First-principles data

With DFT-LDA, we obtain for calcium carbide-II (C2/c, #15) a unit cell volume (12 atoms) of 179.4 Å³ and a volume per atom of 14.95 Å³.
Calculations on the calcium magnesium silicide CaMg2Si3 (P6/mmm, #191) with DFT (PBEsol) yield a unit cell volume of 116.9 Å³, a number of formula units Z of 1 and a volume per atom of 19.49 Å³.
Calculations on β-tellurium trioxide with HSE06 hybrid DFT yield a unit cell volume (hexagonal axes) of 277.0 Å³, a number of atoms in the cell of 24 and a volume per atom of 11.54 Å³.
Calculations on the yttrium scandium nitride YSc2N3 (Immm, #71) with DFT (PBE) yield a unit cell volume (12 atoms) of 151.9 Å³.